Compound & Symmetry & Method & N(EF) [per eV per atom] \\
\hline
CrNi2Pt & P4/mmm & DFT-r2SCAN & 0.84 \\
La2AuSn2 & C2/m & DFT-r2SCAN & 0.40 \\
TiPd5P & P4/mmm & DFT-r2SCAN & 0.49 \\
orthorhombic NbRhGe & Pnma & DFT-r2SCAN & 0.20 \\
triclinic Ca8Fe5W3O24 & P-1 & r2SCAN+U & 0.11 \\
spinel CuCrTiS4 & Imma & DFT-r2SCAN & 0.029 \\
YPdGa2Al & I-4m2 & DFT-r2SCAN & 0.41 \\
tetragonal Co3GaAl2 & P4/mmm & DFT-r2SCAN & 0.20 \\
monoclinic Cs2Tl3Sb & C2/c & DFT-r2SCAN & 0.36 \\
cubic RuRhP & F-43m & DFT-r2SCAN & 0.93 \\
cubic Ti3Ir4Al8 & Fm-3m & DFT-r2SCAN & 0.33 \\
tetragonal Pd4CuAs2 & P4/mmm & DFT-r2SCAN & 0.77 \\
orthorhombic Mg2ZrIr3 & Cmmm & DFT-r2SCAN & 0.25 \\
tetragonal PdAu5Zn4 & P4/mmm & DFT-r2SCAN & 0.28 \\
TaGa3 & I4/mmm & DFT-r2SCAN & 0.16 \\
hexagonal cobalt monogermanide (CoGe) & P6_3/mmc & DFT-r2SCAN & 0.54 \\
tetragonal La3YCu4 & P4/mmm & DFT-r2SCAN & 0.69 \\
orthorhombic MgNi2Si & Pnma & DFT-r2SCAN & 0.37 \\
monoclinic Sr4Pd2Cu & Cm & DFT-r2SCAN & 0.40 \\
orthorhombic SrPd5Au7 & Imm2 & DFT-r2SCAN & 0.41 \\
tetragonal BaMg6Si2 & P4/mmm & DFT-r2SCAN & 0.29 \\
Co2O(PO4) & I41/amd & r2SCAN+U & 0.12 \\
orthorhombic HfTiIr & Imma & DFT-r2SCAN & 0.67 \\
LaCo4Sn6 & I-42m & DFT-r2SCAN & 0.47 \\